Computed values

When C12H17N3O3 (P-1) is calculated with r²SCAN+rVV10, the electron density of states mass is 5.3 m_e, the effective density of conduction states at 300 K is 3e+20 per cm³, the distance to the next conduction band is 0.02 eV, the hole mass is 28 m_e, the hole density of states mass is 15 m_e and the effective density of valence states at 300 K is 1.5e+21 per cm³.

We ran DFT (r2SCAN) on NaPa2UO8 (F222) and found that its electron density of states mass is 17 m_e, its effective density of conduction states at 300 K is 1.8e+21 per cm³, its distance to the next conduction band of its spin is 0.00 eV, its distance to the conduction bottom of the other spin is 0.31 eV, its hole mass is 22 m_e and its hole density of states mass is 9.7 m_e.

When Rb2ScNpSe4 (P2/m) is calculated with r²SCAN+rVV10, the electron density of states mass is 1.1 m_e, the effective density of conduction states at 300 K is 3e+19 per cm³, the distance to the next conduction band of its spin is 0.03 eV, the hole mass is 0.77 m_e, the hole density of states mass is 2.7 m_e and the effective density of valence states at 300 K is 1.1e+20 per cm³.

When HoAcO3 (Pnma) is calculated with DFT (r2SCAN), the electron density of states mass is 0.36 m_e, the effective density of conduction states at 300 K is 5.4e+18 per cm³, the distance to the next conduction band is 0.27 eV, the hole mass is 3.2 m_e, the hole density of states mass is 7.0 m_e and the effective density of valence states at 300 K is 4.6e+20 per cm³.

When BiMnNbO5 (P-1) is calculated with r²SCAN+U, the electron density of states mass is 6.3 m_e, the effective density of conduction states at 300 K is 3.9e+20 per cm³, the distance to the next conduction band of its spin is 0.02 eV, the hole mass is 29 m_e, the hole density of states mass is 14 m_e and the effective density of valence states at 300 K is 1.3e+21 per cm³.

When Na3Y3PaSe8 (R-3m) is calculated with r²SCAN+rVV10, the electron density of states mass is 0.97 m_e, the effective density of conduction states at 300 K is 2.4e+19 per cm³, the distance to the next conduction band of its spin is 0.05 eV, the hole density of states mass is 18 m_e, the effective density of valence states at 300 K is 1.8e+21 per cm³ and the distance to the next valence band of its spin is 1.74 eV.

We ran DFT (r2SCAN) on Na2PbZnF8 (Cmmm) and found that its electron density of states mass is 1.1 m_e, its effective density of conduction states at 300 K is 2.7e+19 per cm³, its distance to the next conduction band is 4.34 eV, its hole mass is 5.9 m_e, its hole density of states mass is 13 m_e and its effective density of valence states at 300 K is 1.2e+21 per cm³.

We ran r²SCAN+rVV10 on CsRbK2H4 (I4/mmm) and found that its electron density of states mass is 0.87 m_e, its effective density of conduction states at 300 K is 2e+19 per cm³, its distance to the next conduction band is 0.59 eV, its hole mass is 0.99 m_e, its hole density of states mass is 1.6 m_e and its effective density of valence states at 300 K is 4.9e+19 per cm³.

When alpha-nickel orthosilicate is calculated with r²SCAN+U, the electron density of states mass is 10 m_e, the effective density of conduction states at 300 K is 7.9e+20 per cm³, the distance to the next conduction band of its spin is 0.00 eV, the hole mass is 7.5 m_e, the hole density of states mass is 8.4 m_e and the effective density of valence states at 300 K is 6.2e+20 per cm³.

When Hf2ZrNi4Bi4 (I-42m) is calculated with DFT (r2SCAN), the electron density of states mass is 1.2 m_e, the effective density of conduction states at 300 K is 3.5e+19 per cm³, the distance to the next conduction band is 0.01 eV, the hole mass is 0.64 m_e, the hole density of states mass is 1.9 m_e and the effective density of valence states at 300 K is 6.4e+19 per cm³.

When tin(IV) fluoride (SnF4) (I4_1/a) is calculated with DFT (r2SCAN), the electron density of states mass is 0.54 m_e, the effective density of conduction states at 300 K is 1e+19 per cm³, the distance to the next conduction band is 3.42 eV, the hole mass is 4.3 m_e, the hole density of states mass is 9.5 m_e and the effective density of valence states at 300 K is 7.4e+20 per cm³.

We ran DFT (r2SCAN) on PdAsO4 (C2/c) and found that its electron density of states mass is 14 m_e, its effective density of conduction states at 300 K is 1.3e+21 per cm³, its distance to the next conduction band of its spin is 0.00 eV, its hole mass is 4.2 m_e, its hole density of states mass is 8.0 m_e and its effective density of valence states at 300 K is 5.6e+20 per cm³.

When CsNaTcF6 (P-31c) is calculated with DFT (r2SCAN), the electron density of states mass is 25 m_e, the effective density of conduction states at 300 K is 3.2e+21 per cm³, the distance to the next conduction band of its spin is 0.00 eV, the distance to the conduction bottom of the other spin is 1.36 eV, the hole density of states mass is 25 m_e and the effective density of valence states at 300 K is 3.1e+21 per cm³.

We ran r²SCAN+rVV10 on Na4BaSi2Se6 (C2) and found that its electron density of states mass is 1.6 m_e, its effective density of conduction states at 300 K is 5.2e+19 per cm³, its distance to the next conduction band is 0.20 eV, its hole mass is 2.1 m_e, its hole density of states mass is 2.8 m_e and its effective density of valence states at 300 K is 1.2e+20 per cm³.

When CsVSe2S (P-1) is calculated with r²SCAN+rVV10, the electron density of states mass is 7.4 m_e, the effective density of conduction states at 300 K is 5e+20 per cm³, the distance to the next conduction band of its spin is 0.06 eV, the hole mass is 2.0 m_e, the hole density of states mass is 4.9 m_e and the effective density of valence states at 300 K is 2.7e+20 per cm³.

When Cs2RbInCl4 (P2/m) is calculated with r²SCAN+rVV10, the electron density of states mass is 0.85 m_e, the effective density of conduction states at 300 K is 2e+19 per cm³, the distance to the next conduction band is 0.73 eV, the hole mass is 2.9 m_e, the hole density of states mass is 3.0 m_e and the effective density of valence states at 300 K is 1.3e+20 per cm³.

We ran r²SCAN+U+rVV10 on KNaCoBr4 (P21/m) and found that its electron density of states mass is 15 m_e, its effective density of conduction states at 300 K is 1.4e+21 per cm³, its distance to the next conduction band of its spin is 0.00 eV, its hole mass is 6.5 m_e, its hole density of states mass is 8.1 m_e and its effective density of valence states at 300 K is 5.7e+20 per cm³.

When C4H6AgN3 (I-42d) is calculated with r²SCAN+rVV10, the electron density of states mass is 6.3 m_e, the effective density of conduction states at 300 K is 3.9e+20 per cm³, the distance to the next conduction band is 0.00 eV, the hole mass is 5.4 m_e, the hole density of states mass is 8.4 m_e and the effective density of valence states at 300 K is 6.1e+20 per cm³.

We ran DFT (r2SCAN) on Na2PaTaN4 (P2/m) and found that its electron density of states mass is 1.2 m_e, its effective density of conduction states at 300 K is 3.2e+19 per cm³, its distance to the next conduction band is 0.93 eV, its hole mass is 0.64 m_e, its hole density of states mass is 1.0 m_e and its effective density of valence states at 300 K is 2.6e+19 per cm³.

We ran r²SCAN+rVV10 on NaHgBr3 (P-1) and found that its electron density of states mass is 0.40 m_e, its effective density of conduction states at 300 K is 6.5e+18 per cm³, its distance to the next conduction band is 0.98 eV, its hole mass is 2.8 m_e, its hole density of states mass is 5.4 m_e and its effective density of valence states at 300 K is 3.1e+20 per cm³.

We ran DFT (r2SCAN) on SrPuO2Cl (P2_1/m) and found that its electron density of states mass is 6.8 m_e, its effective density of conduction states at 300 K is 4.4e+20 per cm³, its distance to the next conduction band of its spin is 0.20 eV, its distance to the conduction bottom of the other spin is 0.43 eV, its hole mass is 48 m_e and its hole density of states mass is 21 m_e.

We ran DFT (r2SCAN) on K2Ru(NO)(NO2)2Cl3 (P2_1/m) and found that its electron density of states mass is 7.7 m_e, its effective density of conduction states at 300 K is 5.4e+20 per cm³, its distance to the next conduction band is 0.01 eV, its hole mass is 8.8 m_e, its hole density of states mass is 11 m_e and its effective density of valence states at 300 K is 9.2e+20 per cm³.

We ran DFT (r2SCAN) on Cu2OF2 (Fddd) and found that its electron density of states mass is 12 m_e, its effective density of conduction states at 300 K is 9.8e+20 per cm³, its distance to the next conduction band of its spin is 0.06 eV, its hole mass is 3.5 m_e, its hole density of states mass is 5.9 m_e and its effective density of valence states at 300 K is 3.6e+20 per cm³.

We ran r²SCAN+rVV10 on Si5H8Cl4 (I-4) and found that its electron density of states mass is 0.95 m_e, its effective density of conduction states at 300 K is 2.3e+19 per cm³, its distance to the next conduction band is 0.81 eV, its hole mass is 1.4 m_e, its hole density of states mass is 3.6 m_e and its effective density of valence states at 300 K is 1.7e+20 per cm³.